DFT results

formula, space group, case, method, remark, result
monoclinic Ge2O5Sr, C2/c, -, HSE06 hybrid DFT, -, computed E_gap 4.3 eV
rhombohedral rubidium lanthanum zirconium selenide (Rb3La3ZrSe8), R-3m, -, r²SCAN+rVV10, -, distance to the convex hull 31 meV atom⁻¹; cohesive energy (E_coh) 4.81 eV per atom; mass density 4.51 g/cm^3
triclinic calcium arsenide (Ca5As2), P-1, -, r²SCAN+rVV10, -, distance between the nearest calcium and arsenic atoms 2.95 Å
La2Zn4Al3Sn, P-4m2, -, r2SCAN meta-GGA, -, optical absorption per unit volume of a small spherical particle in water between 400 and 700 nm 12 μm²/μm³; optical absorption per unit volume of a small spherical particle in water between 700 and 1350 nm 4.4 μm²/μm³
VTiSiC3, P3m1, -, r2SCAN meta-GGA, -, enthalpy of formation -0.2 eV per atom
tetragonal magnesium mercury cadmium sulfide (Mg2HgCdS4), I-42m, "neutral S-site vacancy, in the sulfur-rich limit", r2SCAN meta-GGA, -, formation energy before relaxation 3.94 eV; change in net magnetic moment 0.0 Bohr magnetons
tetragonal Cl4IRb, I4/mcm, -, r²SCAN+rVV10, -, effective mass of holes in the a–b plane 39 m₀; c-axis hole effective mass 16 m₀
hexagonal GdHS, P-6m2, -, r2SCAN meta-GGA, -, magnetic moment 2.3 Bohr magnetons per atom
double perovskite La2NiO6Pt, -, -, HSE06 hybrid DFT, -, atomic volume 12 Å3/atom
Au5Sn, R32, "Pb substituting for Sn, 1 in 4", r2SCAN meta-GGA, -, density of states within about 0.4 eV of the Fermi energy 0.257 states/eV per atom
La3Cu4Zn4, Immm, -, r2SCAN meta-GGA, -, incompressibility 72 GPa
film of aluminum on aluminum phosphide (001), -, -, r2SCAN meta-GGA, -, interface energy E_int 1.08 J m⁻²
monoclinic yttrium tin sulfide (Y2SnS4), C2/m, -, r²SCAN+rVV10, -, shear modulus 26.1 GPa; Young's modulus of elasticity 67.2 GPa; Poisson's ratio σ 0.29; mass density 3.86 g/cm^3; inverse volume compressibility 51.0 GPa; universal anisotropic index 0.30
trigonal O8S2TlY, P-3m1, -, r2SCAN meta-GGA, -, n(S 3p) per atom summed over filled states 1.2; occupied S 3p band center relative to the valence band maximum -5.94 eV; n(O 2p) per atom summed over filled states 4.9; occupied O 2p band center relative to the valence band maximum -2.59 eV
rhombohedral BiFeO6SnSr, R3, -, MS2, not the ground state, computed E_gap 1.3 eV
rhombohedral Ag2Cr3S8Sb, R-3m, -, r2SCAN meta-GGA, -, per-axis rms displacement of Ag atoms from equilibrium at 0 K 0.046 Å; per-axis rms displacement of Cr atoms from equilibrium at 0 K 0.042 Å; per-axis rms displacement of Sb atoms from equilibrium at 0 K 0.036 Å; per-axis rms displacement of S atoms from equilibrium at 0 K 0.049 Å